Formula & Space group & System & Functional & Remark & E$_{form}$ [eV atom⁻¹] \\
\hline
TaPd6Bi & P4/mmm & - & SevenNet-0 (machine-learned potential) & - & -0.4 \\
Sc4Ag2AuIn & R-3m & - & r2SCAN & - & -0.5 \\
Sc$_{4}$SiSe$_{3}$ & Cmmm & - & MS2 & doubtful: it includes the strain energy of another functional's geometry & -1.5 \\
BiSb3Te6 & P21/m & - & PET-MAD-S 1.6 (machine-learned potential) & - & -0.2 \\
Sr$_{3}$ScV$_{2}$O$_{9}$ & P$\bar{3}$m1 & - & r2SCAN+U & - & -3.1 \\
Ca$_{3}$CoRhO$_{6}$ & R$\bar{3}$c & - & r2SCAN & - & -2.3 \\
Ti$_{2}$PtAl$_{3}$ & R$\bar{3}$m & - & r2SCAN-L & - & -0.7 \\
TaCo4Cu & F-43m & - & r2SCAN & - & 0.0 \\
Sc2V3O8 & C2/m & - & r2SCAN & - & -3.1 \\
ScGa3N4 & Pmn21 & - & r2SCAN & - & -0.9 \\
HfSnO$_{4}$ & Cmmm & - & r2SCANh & - & -2.8 \\
Y$_{2}$FeAl$_{8}$ & P4/mmm & - & r2SCAN & - & -0.4 \\
Pd$_{3}$Ga$_{7}$ & Im$\bar{3}$m & - & r2SCAN & - & -0.4 \\
GaAlTeSe$_{2}$ & Cc & - & rev-vdW-DF2 & - & -0.6 \\
LiNi$_{6}$O$_{6}$F & I4/mmm & - & r2SCAN+U & - & -1.5 \\
TeClF$_{3}$ & P4$_{1}$ & - & r2SCAN+rVV10 & - & -1.9 \\
TiWCr$_{4}$ & F$\bar{4}$3m & - & r2SCAN & - & 0.1 \\
HfScCoNi & Amm2 & - & r2SCAN+rVV10 & - & -0.3 \\
C$_{8}$H$_{24}$Cl$_{2}$N$_{2}$O & C2/c & - & r2SCAN+rVV10 & - & -0.4 \\
HfZrCu$_{2}$Ga$_{2}$ & P$\bar{6}$m2 & 2/2 superlattice & OFR2 & - & -0.4 \\
Ti2Zn3Rh3 & R-3m & 1 + 1 superlattice & OFR2 & doubtful: it includes the strain energy of another functional's geometry & -0.4 \\
defect chalcopyrite CdAl$_{2}$Te$_{4}$ & - & - & PET-OMat-S (machine-learned potential) & - & -0.5 \\
Cu$_{2}$B$_{2}$Se$_{3}$S & C2 & - & r2SCAN & - & -0.2 \\
La$_{5}$P$_{4}$S & Immm & - & PET-OMat-S (machine-learned potential) & - & -1.8 \\
La$_{8}$AsP$_{3}$S$_{4}$ & R$\bar{3}$m & - & r2SCAN+rVV10 & - & -2.2 \\
Eu2InBi5 & I4/mmm & - & MS-PBEl & not the ground state; doubtful: it includes the strain energy of another functional's geometry & -0.5 \\
Sr$_{2}$Ca$_{3}$LaTe$_{6}$ & C2/m & - & r2SCAN+rVV10 & - & -1.9 \\
CuPt$_{2}$Se$_{4}$ & P2/m & - & r2SCAN & - & -0.4 \\
V$_{3}$MoC$_{4}$ & P4/mmm & - & HSE06 & - & -0.4 \\
Ba$_{2}$AgHfSe$_{5}$ & Cmc2$_{1}$ & - & r2SCAN+rVV10 & - & -1.6 \\
KYIn2Br6 & R3 & - & PET-OMat-S (machine-learned potential) & - & -1.5 \\
C$_{10}$H$_{7}$Sb$_{3}$ & P$\bar{1}$ & - & r2SCAN+D3(BJ) & - & 0.3 \\